DFT results

Within DFT-r2SCAN, Y2Hf2O5S2 (I4/mmm) is found to have a Fröhlich α (electrons) of 1.87, an electron polaron binding energy of 119 meV, a dimensionless Fröhlich hole–phonon coupling constant of 2.23, an E_b (hole polaron) of 143 meV and a polaron-renormalised hole mass of 1.9 m_e.
Within DFT-r2SCAN, Li9Ge4 (Cmcm, no. 63) is found to have a first-neighbor distance r(Ge–Ge) of 2.37 Å, a minimum Li–Ge interatomic distance of 2.50 Å and a first-neighbor distance r(Li–Li) of 2.60 Å.
Within N12, Mo3Ti5C2N2 (C2, no. 5) is found to have a theoretical VBM–CBM gap of 0.0 eV.
ZrCaGe2O7 (C2, no. 5) was studied in DFT-PBEsol, where its mean atomic volume equals 13 Å³ per atom.
CuGe2As3 (Cc) was studied in DFT-PBEsol, where its frequency of the lowest Γ-point optical mode (negative values denote imaginary frequencies) equals 53.50 cm^-1.
Hf4MoPd (P4/mmm) was studied in DFT-r2SCAN, where its interband imaginary permittivity ε″ at 0.5 eV equals 68, its interband imaginary permittivity ε″ at 0.75 eV equals 56, its interband imaginary permittivity ε″ at 1 eV equals 39, its interband imaginary permittivity ε″ at 1.25 eV equals 31, its interband imaginary permittivity ε″ at 1.5 eV equals 22 and its interband imaginary permittivity ε″ at 2 eV equals 17.
the Ge0.9375Sn0.0625/MgS0.125Se0.875 heterojunction, (110) orientation, at the in-plane lattice constant of In0.3125Ga0.6875As was studied in HSE06 + SOC, where its VBO (Ge0.9375Sn0.0625 − MgS0.125Se0.875) equals 2.65 eV, its theoretical band gap E_g of Ge0.9375Sn0.0625 equals 0.181 eV and its theoretical band gap E_g of MgS0.125Se0.875 equals 3.58 eV.
Within MACE-MPA-0 (machine-learned potential), SnBeBaO4 (Cm, no. 8) (remark: without LO-TO splitting) is found to have a top zone-centre optical mode of 766 cm^-1.